{"formula": "cadmium manganese oxide Cd3Mn2O5", "sg": "#166", "xc": "r2SCAN+U", "cell volume V (hexagonal axes, Z = 3) [Å³]": 366.0}
{"formula": "intermetallic MgTi", "sg": "#129", "xc": "r2SCAN", "cell volume V (Z = 4) [Å³]": 156.8}
{"formula": "Al7P4As3", "sg": "R3m", "xc": "vdW-DF-C09", "cell volume V (hexagonal axes) [Å³]": 921.6, "number of atoms in the cell": 42}
{"formula": "SbB2N3", "sg": "#12", "xc": "rev-vdW-DF2", "cell volume V (24 atoms) [Å³]": 298.8, "volume per atom [Å³]": 12.45}
{"formula": "CsRu(PO4)2", "sg": "#147", "xc": "r2SCAN", "cell volume V (Z = 1) [Å³]": 186.5, "volume per atom [Å³]": 15.54}
{"formula": "intermetallic MgYInCu", "sg": "#216", "xc": "PBEsol", "cell volume V (Z = 4) [Å³]": 327.7}
{"formula": "Rh2B3", "sg": "P63/mmc", "xc": "MS-B86bl", "cell volume V (Z = 2) [Å³]": 97.27}
{"formula": "magnesium aluminum selenide MgAl2Se4", "sg": "#166", "xc": "HSE06+D3", "cell volume V (hexagonal axes) [Å³]": 481.7, "number of atoms in the cell": 21}
{"formula": "V3CAs", "sg": "#63", "xc": "r2SCAN", "cell volume V [Å³]": 239.7, "number of atoms in the cell": 20}
{"formula": "MgCdSTe", "sg": "#160", "xc": "SCAN", "cell volume V (hexagonal axes) [Å³]": 689.3, "number of atoms in the cell": 24, "volume per atom [Å³]": 28.72}
{"formula": "intermetallic MnNi4", "sg": "#12", "xc": "MEAM (force field)", "cell volume V (10 atoms) [Å³]": 112.3}
{"formula": "zirconium titanium nitride ZrTi2N3", "sg": "#187", "xc": "PET-OMAD-S (machine-learned potential)", "cell volume V (Z = 2) [Å³]": 121.1, "volume per atom [Å³]": 10.09}